Calculated properties

r²SCAN run on Au3SbSn2 in C2/c finished: unit cell volume (Z = 4) = 607.0 Å³, volume per atom = 25.29 Å³
GGA-PBEsol run on IrPd3Pt4 in I4/mmm finished: unit cell volume = 234.9 Å³, number of formula units Z = 2, volume per atom = 14.68 Å³
r²SCAN+rVV10 run on AgBr4Cs2Cu in Fddd finished: cell volume V (Z = 8) = 2170 Å³
WC run on GaInSe4Zn in I-4 finished: volume of the unit cell = 347.6 Å³, number of formula units Z = 2, volume per atom = 24.83 Å³
BEEF-vdW run on CdEuGeS4 in Ama2 finished: unit cell volume (28 atoms) = 706.2 Å³, volume per atom = 25.22 Å³
r²SCAN run on germanium(IV) selenide (GeSe2) in Fd-3m finished: unit cell volume = 1111 Å³, number of formula units Z = 16
GGA-PBEsol run on Hg8Mg2S7SeTe2 in C2 finished: unit cell volume = 1073 Å³, number of formula units Z = 2, volume per atom = 26.84 Å³
GGA-PBEsol run on InPd2Ti in P4/mmm finished: cell volume V = 65.45 Å³, number of atoms in the cell = 4, volume per atom = 16.36 Å³
PET-OMat-S (machine-learned potential) run on Heusler Pd2SnTi finished: volume of the unit cell (16 atoms) = 270.6 Å³
GGA-PBE run on O2S2Ta3 in Pm finished: volume of the unit cell = 236.9 Å³, number of atoms in the cell = 14
r²SCAN run on Al3NbO6 in P1 finished: conventional cell volume (60 atoms) = 593.4 Å³
r²SCAN run on As7Ge4InRb2 in Cm finished: cell volume V = 805.6 Å³, number of atoms in the cell = 28, volume per atom = 28.77 Å³
r²SCAN run on YFe2GeSi in I4mm finished: unit cell volume = 161.5 Å³, number of atoms in the cell = 10
revTPSS run on Ba2O6TiZr in P4/mmm finished: cell volume V = 139.2 Å³, number of atoms in the cell = 10
PET-OMAD-S (machine-learned potential) run on HfTi3Pt18In2 in I4mm finished: unit cell volume (48 atoms) = 735.2 Å³
N12 run on Co2HfSi2 in Fmmm finished: unit-cell volume = 259.5 Å³, number of formula units Z = 4, volume per atom = 12.98 Å³
HSE run on FePt2In in P4/mmm (remark: not the ground state) finished: cell volume V (Z = 1) = 64.02 Å³, volume per atom = 16.00 Å³
r²SCAN+rVV10 run on Rb2BaCdAs2 in Pmc21 finished: unit cell volume (Z = 2) = 381.6 Å³, volume per atom = 31.80 Å³
r²SCAN+D3(BJ)+SOC run on PtSi2 in Pnnm finished: unit cell volume = 94.30 Å³, number of atoms in the cell = 6
r²SCAN run on NiZn3 in I4/mmm finished: unit cell volume = 100.6 Å³, number of atoms in the cell = 8, volume per atom = 12.57 Å³
r²SCAN run on CuRh2Ti3 in P4/mmm finished: volume of the conventional unit cell (Z = 1) = 87.37 Å³
r²SCAN run on Ga2Hf6Ni in P-62m finished: volume of the conventional unit cell = 172.5 Å³, number of formula units Z = 1
r²SCAN run on Cs3K3P2 in R-3m finished: cell volume V (hexagonal axes) = 1182 Å³, number of formula units Z = 3
MEAM (force field) run on FeNi in Pm-3m finished: volume of the unit cell (Z = 1) = 23.23 Å³, volume per atom = 11.62 Å³
r²SCAN+rVV10 run on Cd3Cl8Mg in P-3m1 finished: unit-cell volume = 288.7 Å³, number of formula units Z = 1
r²SCAN run on CoPr4Sn8 in Pmm2 finished: unit cell volume (13 atoms) = 353.3 Å³
r²SCAN run on Mg5Pd3 in P-62m finished: unit-cell volume = 137.3 Å³, number of atoms in the cell = 8, volume per atom = 17.16 Å³
rVV10 run on MnSe4Si in C2/m finished: unit cell volume = 258.6 Å³, number of formula units Z = 2, volume per atom = 21.55 Å³
AM05 run on Ca2SeTe in P4/mmm finished: unit cell volume = 106.7 Å³, number of atoms in the cell = 4
RPBE run on CoB in Pm-3m finished: unit cell volume = 15.50 Å³, number of atoms in the cell = 2
r²SCAN run on CCo2MnSc in P4/mmm finished: cell volume (Z = 1) = 58.60 Å³
GGA-PBE run on manganese metal (Mn) in Fm-3m finished: unit cell volume (4 atoms) = 42.70 Å³